Computed values

La3CSb (No. 127)
functional: r²SCAN
magnetic moment: 0.00 μB/atom

In2Cr3O8 (C2/m)
functional: r2SCAN+U
magnetic moment: 0.00 μB/atom

AlNiTa (No. 216)
functional: r²SCAN
magnetic moment: 0.00 μB/atom

hexagonal Mn3Ge
functional: WC
magnetic moment: 1.80 μB/atom
expt.: Mn3Ge (D0_22, I4/mmm): saturation moment per atom 0.23 μB (298 K, composition Mn3.4Ge)

SnCr2MgO6 (No. 146), on the lattice of MnCr2SnO6
functional: TASK
magnetic moment: 0.60 μB/atom

InMoO3 (C2/m)
functional: r2SCAN+rVV10
magnetic moment: 0.00 μB/atom

FeRbI3 (No. 194), spins up-up-down-down
functional: r²SCAN
magnetic moment: 0.00 μB/atom

InV3 (No. 223)
functional: r²SCAN
magnetic moment: 0.00 μB/atom

CuSb2F12 (P-1)
functional: r2SCAN+U+rVV10
magnetic moment: 0.00 μB/atom

ordered In0.125Al0.875N (No. 8)
functional: r²SCAN
magnetic moment: 0.00 μB/atom

Pt6MnSc5 (No. 71)
functional: r²SCAN
magnetic moment: 0.00 μB/atom

Ag3SbO4 (No. 91)
functional: HSE
magnetic moment: 0.00 μB/atom

Sr2PaCl8 (C2/m)
functional: r2SCAN+rVV10
magnetic moment: 0.09 μB/atom

Cd4AsPI2 (Pc)
functional: r2SCAN+rVV10
magnetic moment: 0.00 μB/atom

Au6Ag2Mn (No. 12)
functional: r²SCAN
magnetic moment: 0.49 μB/atom

CsTiSe2 (C2/c), -3% biaxial strain in the (100) plane, other dimensions held
functional: WC
magnetic moment: 0.25 μB/atom